Computed values

vacancy-ordered double perovskite Cs2PdI6
functional: r²SCAN + SOC
remark: The undoped crystal's own electrons and holes change the coefficient by 10 μV/K or more up to 10²⁰ per cm³ at 300 K, up to 10²⁰ at 600 K and up to 10²¹ at 900 K, and the second set's often at heavier doping and lower temperature too. Those values, of which some even have their sign reversed, hang on the gap, and on giving electrons and holes the same relaxation time. r2SCAN usually makes a gap too narrow. HSE06 gives these bands a gap of 0.40 eV
ni at room temperature: 1.6e+19 per cm³
ni at 600 K: 7.2e+19 per cm³
ni at 900 K: 1.7e+20 per cm³

C7H7ClO4 (P-1), +4.5% biaxial strain in the (010) plane
functional: HSE06+D3
maximum first-shell Cl–neighbour separation r_max: 1.723 Å

Nb1 P2 S8 (P-4n2)
functional: DFT (r2SCAN)
splitting of the top two valence bands: 0.00 eV

C6H14Mn2N2O10P2 (P21/c)
functional: r²SCAN+rVV10
principal EFG component Vzz at the N site: -2.90 ×10²¹ V/m²
asymmetry parameter of the electric field gradient at N: 0.87
N NQCC (absolute value): 1.43 MHz
position of the highest-frequency peak in the nitrogen NQR spectrum: 1.39 MHz
principal EFG component Vzz at the Mn site: 2.98 ×10²¹ V/m²
asymmetry parameter of the electric field gradient at Mn: 0.70